tetragonal Na₄AuHg in I422
functional: DFT-PBEsol
net magnetic moment: 0.00 μB/formula unit

triclinic Cs₂SnO₂ in P1̄
functional: r2SCAN+rVV10
net magnetic moment: 0.00 μB per formula unit

tetragonal Zn₄BeS₅ in I4̄
functional: DFT-r2SCAN
net magnetic moment: 0.00 μB per formula unit

orthorhombic TbTi₂N in Cmmm
functional: DFT-r2SCAN
remark: 4f moments left out
net moment: 0.00 μB/formula unit

Rh3P in Cmcm
functional: DFT-r2SCAN
total spin moment: 0.00 μB/formula unit

rhombohedral HoAgSe₂ in R3m
functional: DFT-r2SCAN
remark: 4f moments left out
total spin moment per formula unit: 0.00 μB

orthorhombic Zn₂MnO₃ in Cmc2₁
functional: DFT-HSE06
net moment per formula unit: 0.00 μB

monoclinic PbCd₁₆Be₇O₂₄ in Pm
functional: r2SCANh
total spin moment per formula unit: 0.00 μB

cubic LaAsO₃ in Pm3̄m
functional: r2SCAN+rVV10
magnetic moment per formula unit: 0.00 μB

tetragonal Co₂Al₃ in I4/mmm
functional: rev-vdW-DF2
remark: other calculations of this phase find no net moment
total magnetic moment: 1.1 μB per formula unit

tetragonal Al₂SbP in P4̄m2
functional: DFT-HSE06
magnetic moment: 0.00 μB/formula unit

Ir2CoSn7 in I4/mmm
functional: DFT-PBE
magnetic moment per formula unit: 0.00 μB

triclinic Sr₁₆AcBi₇Sc₇PaO₄₈ in P1
functional: DFT-HSE06
total magnetic moment per formula unit: 0.00 μB

Ti8Fe6IrRh in I4/mmm
functional: DFT-PBEsol
remark: another spin order may be lower
total spin moment: 0.90 μB per formula unit

tetragonal Sc₂Mo₃O₁₂ in P4̄2₁m
functional: DFT-r2SCAN
net moment: 0.00 μB/formula unit

cubic V₆AlSn in Pm3̄
functional: LDA (VWN)
magnetic moment per formula unit: 0.00 μB

monoclinic Li₂NpSn₃Se₆ in C2/m
functional: r2SCAN+rVV10
magnetic moment: 0.00 μB per formula unit

BaMo3As3 in P63/m
functional: r2SCAN+rVV10
total spin moment per formula unit: 0.00 μB

orthorhombic La₂Co₃ in Cmce
functional: DFT-PBEsol
remark: other calculations of this phase find no net moment
magnetic moment per formula unit: 2.15 μB

orthorhombic Na₂MnSiO₄ in Pmn2₁
functional: DFT-r2SCAN
remark: another spin order may be lower
total spin moment: 5.00 μB/formula unit

cubic Ga₈As₇N in F4̄3m
functional: DFT-r2SCAN
total magnetic moment: 0.00 μB/formula unit

orthorhombic Cs₂MgCrS₄ in Fddd
functional: r2SCAN+rVV10
net magnetic moment per formula unit: 0.00 μB

monoclinic Cu₅AlSi in Cm
functional: DFT-r2SCAN
total magnetic moment per formula unit: 0.00 μB

orthorhombic ScAlO₃ in Pna2₁
functional: DFT-r2SCAN
total magnetic moment per formula unit: 0.00 μB

monoclinic Cu₂RuWO₆ in C2/m
functional: DFT-r2SCAN
net moment: 0.00 μB/formula unit

orthorhombic SrNiHf₂N₄ in Cmcm
functional: DFT-r2SCAN
total spin moment: 0.00 μB/formula unit

hexagonal LiAcCrH₆ in P6̄m2
functional: DFT-r2SCAN
total magnetic moment: 2.73 μB/formula unit

CaC2-type GdC₂
functional: DFT-r2SCAN
total spin moment per formula unit: 0.00 μB

hexagonal Zr₃Os₃SiP₂ in P6̄2m
functional: DFT-PBEsol
net magnetic moment: 0.00 μB/formula unit

GdNi2 in Fd-3m
functional: WC
magnetic moment per formula unit: 0.00 μB

monoclinic TiMoC₂ in C2/m
functional: DFT-r2SCAN
magnetic moment: 0.00 μB per formula unit

monoclinic NaMn₂O₃(OH) in Pc
functional: r2SCAN+U+rVV10
magnetic moment per formula unit: 0.00 μB